CaAlNbO5 [C2/c]; DFT-r2SCAN; energy above the hull (EAH): 23 meV per atom; cohesive energy E_c: 6.50 eV atom⁻¹; density ρ: 3.96 g/cc
Cu1 H4 K1 Sr1 [No. 11]; DFT-r2SCAN; energy above the hull (EAH): 0.0 meV per atom; cohesive energy E_c: 2.69 eV atom⁻¹; density ρ: 2.84 g/cc
SbF4 [P21/c]; r2SCAN+rVV10; energy above the hull (EAH): 0.0 meV per atom; cohesive energy E_c: 3.77 eV atom⁻¹; density ρ: 4.35 g/cc; formation energy with SOC: -2.494 eV atom⁻¹
Cs₂HAsO₄·2H₂O [No. 14]; DFT-r2SCAN; energy above the hull (EAH): 0.0 meV per atom; cohesive energy E_c: 3.79 eV atom⁻¹; density ρ: 3.64 g/cc
Ge2 Hg1 O8 Ra3 [No. 164]; DFT-r2SCAN; energy above the hull (EAH): 46 meV per atom; cohesive energy E_c: 4.72 eV atom⁻¹; density ρ: 8.03 g/cc; formation energy with SOC: -2.189 eV atom⁻¹
Ca1 Fe5 O7 [No. 63]; r2SCAN+U; energy above the hull (EAH): 25 meV per atom; density ρ: 5.13 g/cc
β-TiBr₃; r2SCAN+U+rVV10; energy above the hull (EAH): 20 meV per atom; density ρ: 4.12 g/cc [experimental value: TiBr3 (rhombohedral, R-3): density 4.24 g/cm³ (X-ray diffraction)]
O8 U3 [No. 40]; r2SCAN+U; energy above the hull (EAH): 0.0 meV per atom; density ρ: 8.32 g/cc [experimental value: O8 U3 (Amm2): density 8.38 g/cm³]
C7H8Br3N [P21/c]; r2SCAN+rVV10; energy above the hull (EAH): 160 meV per atom; cohesive energy E_c: 4.43 eV atom⁻¹; density ρ: 2.44 g/cc
HoD3-type SmH₃; DFT-r2SCAN (remark: 4f levels left out); energy above the hull (EAH): 0.0 meV per atom; density ρ: 6.08 g/cc [experimental value: SmH3 (hexagonal, P-3c1): density 6.06 g/cm³]
O4 P1 Pb1 Rb1 [No. 11]; DFT-r2SCAN; energy above the hull (EAH): 19 meV per atom; cohesive energy E_c: 4.81 eV atom⁻¹; density ρ: 5.04 g/cc; formation energy with SOC: -2.151 eV atom⁻¹
Al2 Te6 Zn3 [No. 146]; r2SCAN+rVV10; energy above the hull (EAH): 19 meV per atom; cohesive energy E_c: 3.03 eV atom⁻¹; density ρ: 5.15 g/cc; formation energy with SOC: -0.517 eV atom⁻¹